- K2U2O7 (P21/c), electrons: HSE06 + spin-orbit coupling thermoelectric power (TEP) at 300 K with doping of 1e+18 per cubic centimetre -605 μV/K, thermoelectric power (TEP) at 300 K with doping of 1e+19 per cubic centimetre -407 μV/K, thermoelectric power (TEP) at 300 K with doping of 1e+20 per cubic centimetre -209 μV/K, thermoelectric power (TEP) at 300 K with doping of 1e+21 per cubic centimetre -65 μV/K
- Ti₂Ga₃Al₄ (C2/m): r2SCAN interband part of Im ε(ω) at a photon energy of 0.5 eV 49, interband part of Im ε(ω) at a photon energy of 0.75 eV 36, interband part of Im ε(ω) at a photon energy of 1 eV 33, interband part of Im ε(ω) at a photon energy of 1.25 eV 27, interband part of Im ε(ω) at a photon energy of 1.5 eV 30, interband part of Im ε(ω) at a photon energy of 2 eV 37
- Yb₆IrO₁₂ (R3̄): r2SCAN magnetization M 0.47 μ_B/atom
- Pa₆UN₁₂ (R3̄): r2SCAN E above hull 0.0 meV/atom, energy of cohesion 7.28 eV atom⁻¹, volumetric mass density 10.78 g/cm³, formation energy per atom including spin-orbit coupling -1.991 eV atom⁻¹
- Y3GaO6 (R3): r²SCAN+D3(BJ)-ATM enthalpy of formation -3.37 eV atom⁻¹
- LiSnI₃ (Cmc2₁): r²SCAN+rVV10 pressure coefficient of the band gap dE_g/dP -107 meV/GPa, calculated change in band gap per unit volumetric strain 1.49 eV, calculated direct band gap deformation potential ∂Eg,dir/∂ln V 2.03 eV, B 14.0 GPa
- K₂InBiBr₆ (R3): MVS CBM effective mass 0.61 m_0
- Ba₃Sc₂O₇(103) surface (I4/mmm), top layer a half-occupied layer of Ba, then O: r2SCAN scalar surface stress ½ Tr f (positive if tensile) 0.6 N/m
- MgIrIn (P4₂/mnm): r2SCAN magnetization M 0.00 μ_B/atom
- ZnGaAlSe₄ (I4̄), p-type transport: HSE06 + spin-orbit coupling thermoelectric power (TEP) at 600 K with doping of 1e+18 per cubic centimetre 651 μV/K, thermoelectric power (TEP) at 600 K with doping of 1e+19 per cubic centimetre 454 μV/K, thermoelectric power (TEP) at 600 K with doping of 1e+20 per cubic centimetre 263 μV/K, thermoelectric power (TEP) at 600 K with doping of 1e+21 per cubic centimetre 114 μV/K
- WSCl₄ (P1̄): r²SCAN+U+rVV10 electric field gradient (EFG) Vzz at tungsten nuclei 13.4 ×10²¹ V/m², (Vxx − Vyy)/Vzz at the W site 0.63, electric field gradient (EFG) Vzz at sulfur nuclei -5.41 ×10²¹ V/m², (Vxx − Vyy)/Vzz at the S site 0.48, magnitude of e²qQ/h at the S site 9.09 MHz, highest S NQR frequency 4.71 MHz
- Ti₂PtAuAl₂ (P6̄m2): r2SCAN average titanium spin moment with its induced spin polarisation included 0.88 μ_B
- NaBi(CO₃)₂ (Pmc2₁): r²SCAN shifted to the HSE06 gap + spin-orbit coupling refractive index na at 589 nm 2.01, refractive index for 589 nm light polarised parallel to the b-axis 1.97, refractive index nc at 589 nm 1.81
- SrRuIrP₂ (I4̄m2): r2SCAN average volume per atom 18.7 Å^3/atom
- Sr₂NiRh₃Sn₄ (P4̄m2): r2SCAN absorption cross section per unit volume of a small sphere in water from 400 to 700 nm 31 μm²/μm³, absorption cross section per unit volume of a small sphere in water from 700 to 1350 nm 6.1 μm²/μm³
- Y₂ScAlO₆ (C2/m): PBEsol average high-frequency dielectric constant 4.548, n_avg (long-wavelength limit, mean over directions) 2.132